DFT results

Calculations on CsTaNiAs2 (cesium tantalum nickel arsenide) [I-4m2, no. 119] with r2SCAN+rVV10 yield a unit cell volume of 242.7 Å³ and a number of formula units Z of 2. With SCAN, we obtain for caesium magnesium fluoride [Pm-3m, no. 221] a unit cell volume (Z = 1) of 72.67 Å³. With DFT-r2SCAN, we obtain for Cu13NiO8 (copper nickel oxide) [Cm, no. 8] a unit cell volume of 557.9 Å³, a number of atoms in the cell of 44 and a volume per atom of 12.68 Å³. With DFT-PBE, we obtain for zinc blende SiGe a unit cell volume of 175.3 Å³ and a number of formula units Z of 4. With DFT-PBEsol, we obtain for HgSiSe [Pmn21, no. 31] a unit cell volume of 131.1 Å³, a number of atoms in the cell of 6 and a volume per atom of 21.85 Å³. With DFT-r2SCAN, we obtain for BaIrTe3 [C2/c] a unit cell volume (160 atoms) of 5264 Å³. With PET-MAD-S 1.6 (machine-learned potential), we obtain for AlNb2C MAX phase [P63/mmc, no. 194] a unit cell volume (Z = 2) of 116.4 Å³. Calculations on Cd3BeS4 (cadmium beryllium sulfide) [Pm, no. 6] with r2SCANh yield a unit cell volume of 177.2 Å³ and a number of formula units Z of 1. With GFN1-xTB (tight binding), we obtain for SnGeSi4 [C2221] a unit cell volume (24 atoms) of 569.3 Å³ and a volume per atom of 23.72 Å³. With DFT-PBEsol, we obtain for WTi4C5 [P-6m2] a unit cell volume of 104.3 Å³ and a number of atoms in the cell of 10. With DFT-PBEsol, we obtain for LiAgIn2S4 [C2] a unit cell volume of 370.1 Å³ and a number of atoms in the cell of 16. Calculations on Ru2Cu3 [I4/mmm] with rev-vdW-DF2 yield a unit cell volume of 126.3 Å³, a number of atoms in the cell of 10 and a volume per atom of 12.63 Å³.